tungstenite (WS₂) (space group P6₃/mmc, hexagonal), Vac_S-C_S pair | r2SCAN meta-GGA | binding energy (positive if they attract) (C_S(0) + v_S(0) → C_S–v_S(0)): 1.12 eV | binding energy (positive if they attract) (C_S(-1) + v_S(0) → C_S–v_S(-1)): 0.63 eV
rhombohedral LaAlO3 (space group R-3c), Mg on Al's site next to a vacancy of O | PBE0 (remark: a level of Mg_Al–v_O may be missing) | binding energy (positive if they attract) (Mg_Al(0) + v_O(+2) → Mg_Al–v_O(+2)): 0.28 eV | binding energy (positive if they attract) (Mg_Al(-1) + v_O(+2) → Mg_Al–v_O(+1)): 0.44 eV | binding energy (positive if they attract) (Mg_Al(-1) + v_O(+1) → Mg_Al–v_O(0)): 0.33 eV | binding energy (positive if they attract) (Mg_Al(-1) + v_O(0) → Mg_Al–v_O(-1)): 0.10 eV
monoclinic HfO₂ (space group P2₁/c, monoclinic), Sn_Hf-Mg_Hf pair | HSE06 hybrid DFT (remark: the host may rearrange around Mg_Hf–Sn_Hf(+2); the host may rearrange around Mg_Hf(+1)) | binding energy (positive if they attract) (Mg_Hf(+1) + Sn_Hf(+1) → Mg_Hf–Sn_Hf(+2)): 0.31 eV
beta-Ga2O3 (space group C2/m), F on O's site next to F on O's site | HSE06 hybrid DFT | binding energy (positive if they attract) (F_O(+1) + F_O(+1) → F_O–F_O(+2)): -0.26 eV
HfZrO4 (space group Pc), F on O's site next to Sr on Hf's site, an ordered alloy | HSE06 hybrid DFT | binding energy (positive if they attract) (Fermi level at mid-gap): 0.77 eV | binding energy (positive if they attract) (Fermi level at the conduction band's bottom): 0.41 eV | binding energy (positive if they attract) (between neutral defects): 4.46 eV
ZnTe (space group F-43m), Cl on Te's site next to a vacancy of Te | r2SCAN meta-GGA (remark: v_Te can rearrange into a lower defect) | binding energy (positive if they attract) (Cl_Te(+1) + v_Te(+2) → Cl_Te–v_Te(+3)): -0.49 eV
Ge, Fᵢ-B_Ge pair | HSE06 hybrid DFT | binding energy (positive if they attract) (B_Ge(-1) + F_i(+1) → B_Ge–F_i(0)): 0.79 eV | binding energy (positive if they attract) (B_Ge(-1) + F_i(-1) → B_Ge–F_i(-2)): -0.27 eV
Si, Se_Si-B_Si pair | HSE06 hybrid DFT | binding energy (positive if they attract) (B_Si(-1) + Se_Si(+2) → B_Si–Se_Si(+1)): 0.72 eV | binding energy (positive if they attract) (B_Si(-1) + Se_Si(+1) → B_Si–Se_Si(0)): 0.38 eV
zinc-blende InP (space group F-43m), Si on In's site next to Zn on In's site | HSE06 hybrid DFT | binding energy (positive if they attract) (Si_In(+1) + Zn_In(-1) → Si_In–Zn_In(0)): 0.28 eV
cubic BN, Vac_B-S_N pair | r2SCAN meta-GGA (remark: v_B(-3) may not be converged) | binding energy (positive if they attract) (S_N(+1) + v_B(-3) → S_N–v_B(-2)): 4.30 eV
AlN, Nᵢ-S_N pair | HSE06 hybrid DFT (remark: the host may rearrange around S_N–N_i(-2)) | binding energy (positive if they attract) (Fermi level at the conduction band's bottom): 1.50 eV
HfSiO₄ (space group I4₁/amd, tetragonal), Hᵢ-P_Si pair | PBE0 (remark: some electrons of P_Si–H_i(-4) may be the host's own; some electrons of P_Si(-3) may be the host's own) | binding energy (positive if they attract) (P_Si(-3) + H_i(-1) → P_Si–H_i(-4)): -0.14 eV
GaAs, S_As-Be_Ga pair | r2SCAN meta-GGA | binding energy (positive if they attract) (Be_Ga(-1) + S_As(+1) → Be_Ga–S_As(0)): 0.43 eV
wurtzite BeO, Vac_O-Vac_O pair | r2SCAN meta-GGA (remark: v_O–v_O(+4) may not be converged) | binding energy (positive if they attract) (v_O(+2) + v_O(+2) → v_O–v_O(+4)): -2.25 eV
cubic diamond (C), Hᵢ-P_C pair | HSE06 hybrid DFT (remark: P_C–H_i(+2) is lower with its parts further apart) | binding energy (positive if they attract) (Fermi level at the valence band's top): -1.16 eV
beta-Si3N4 (space group P63/m), Si on N's site next to interstitial O | r2SCAN meta-GGA (remark: Si_N–O_i can rearrange into a lower defect; the host may rearrange around O_i(-2)) | binding energy (positive if they attract) (Si_N(+1) + O_i(-2) → Si_N–O_i(-1)): 3.23 eV | binding energy (positive if they attract) (Si_N(-1) + O_i(-2) → Si_N–O_i(-3)): -0.06 eV
θ-Al₂O₃, Vac_O-Ga_Al pair | HSE06 hybrid DFT (remark: Ga_Al–v_O(+2) has rearranged away from the named sites) | binding energy (positive if they attract) (Fermi level at the valence band's top): 0.03 eV
monoclinic ZrO2 (space group P21/c), Ca on Zr's site next to La on Zr's site | HSE06 hybrid DFT (remark: the host may rearrange around Ca_Zr–La_Zr(-1); the host may rearrange around Ca_Zr(0)) | binding energy (positive if they attract) (Ca_Zr(0) + La_Zr(-1) → Ca_Zr–La_Zr(-1)): 0.72 eV
rutile SnO₂ (space group P4₂/mnm, tetragonal), Hᵢ-Vac_Sn pair | r2SCAN meta-GGA (remark: the host may rearrange around v_Sn–H_i(0); v_Sn–H_i can rearrange into a lower defect; the host may rearrange around v_Sn(-1); v_Sn can rearrange into a lower defect) | binding energy (positive if they attract) (v_Sn(-1) + H_i(+1) → v_Sn–H_i(0)): 2.34 eV
bixbyite In₂O₃ (space group Ia3̄, cubic), Fᵢ-Zn_In pair | HSE06 hybrid DFT (remark: Zn_In–F_i(0) can rearrange into a lower defect; the host may rearrange around Zn_In–F_i(0); Zn_In–F_i can rearrange into a lower defect; F_i can rearrange into a lower defect) | binding energy (positive if they attract) (Zn_In(0) + F_i(0) → Zn_In–F_i(0)): 0.51 eV
alpha-quartz SiO₂ (space group P3₂21, trigonal), Vac_O-Vac_O pair | r2SCAN meta-GGA (remark: v_O–v_O(+4) may not be converged) | binding energy (positive if they attract) (v_O(+2) + v_O(+2) → v_O–v_O(+4)): 0.56 eV
A-type La₂O₃, Sr_La-F_O pair | PBE0 | binding energy (positive if they attract) (F_O(+1) + Sr_La(0) → F_O–Sr_La(+1)): 0.10 eV | binding energy (positive if they attract) (F_O(+1) + Sr_La(-1) → F_O–Sr_La(0)): 0.22 eV
ZnGaInO₄ (space group P2/m, monoclinic), W_In-N_O pair, long-range-ordered alloy | HSE06 hybrid DFT (remark: N_O–W_In(+5) is lower with its parts further apart; the host may rearrange around N_O–W_In(+5); N_O–W_In(+5) may not be converged; the host may rearrange around N_O(+2); W_In(+3) may not be converged) | binding energy (positive if they attract) (N_O(+2) + W_In(+3) → N_O–W_In(+5)): -0.67 eV
Si₂N₂O (space group Cmc2₁, orthorhombic), Vac_Si-Vac_N pair | PBE0 (remark: v_N–v_Si(-3) can rearrange into a lower defect; v_N–v_Si(-3) may not be converged; v_N–v_Si can rearrange into a lower defect; v_N can rearrange into a lower defect; the host may rearrange around v_Si(-2); v_Si can rearrange into a lower defect) | binding energy (positive if they attract) (v_N(-1) + v_Si(-2) → v_N–v_Si(-3)): 5.07 eV
2H-MoS₂, Ta_Mo-P_S pair | r2SCAN meta-GGA | binding energy (positive if they attract) (P_S(-1) + Ta_Mo(-1) → P_S–Ta_Mo(-2)): -0.72 eV
GaN, Nᵢ-Sc_Ga pair | HSE06 hybrid DFT | binding energy (positive if they attract) (Sc_Ga(0) + N_i(+2) → Sc_Ga–N_i(+2)): 0.34 eV | binding energy (positive if they attract) (Sc_Ga(0) + N_i(+1) → Sc_Ga–N_i(+1)): 0.16 eV | binding energy (positive if they attract) (Sc_Ga(0) + N_i(0) → Sc_Ga–N_i(0)): 0.77 eV | binding energy (positive if they attract) (Sc_Ga(0) + N_i(-1) → Sc_Ga–N_i(-1)): 0.97 eV
3C-SiC (space group F4̄3m, cubic), B_Si-Al_Si pair | HSE06 hybrid DFT | binding energy (positive if they attract) (Al_Si(-1) + B_Si(0) → Al_Si–B_Si(-1)): 0.14 eV | binding energy (positive if they attract) (Al_Si(-1) + B_Si(-1) → Al_Si–B_Si(-2)): -0.48 eV
ZnO, Na_Zn-In_Zn pair | HSE06 hybrid DFT (remark: a level of Na_Zn may be missing) | binding energy (positive if they attract) (In_Zn(+1) + Na_Zn(-1) → In_Zn–Na_Zn(0)): 0.50 eV
CaF2 (space group Fm-3m), vacancy of Ca next to a vacancy of F | PBE0 | binding energy (positive if they attract) (v_Ca(-1) + v_F(+1) → v_Ca–v_F(0)): 1.01 eV | binding energy (positive if they attract) (v_Ca(-2) + v_F(+1) → v_Ca–v_F(-1)): 1.37 eV | binding energy (positive if they attract) (v_Ca(-2) + v_F(0) → v_Ca–v_F(-2)): 0.07 eV
cubic ZnS, Cl_S-Al_Zn pair | HSE06 hybrid DFT (remark: the host may rearrange around Al_Zn–Cl_S(0)) | binding energy (positive if they attract) (Al_Zn(+1) + Cl_S(+1) + 2 e⁻ → Al_Zn–Cl_S(0)): 0.69 eV
MgO (space group Fm-3m), vacancy of O next to interstitial H | HSE06 hybrid DFT (remark: the atom fills the vacancy) | binding energy (positive if they attract) (v_O(0) + H_i(+1) → v_O–H_i(+1)): 3.99 eV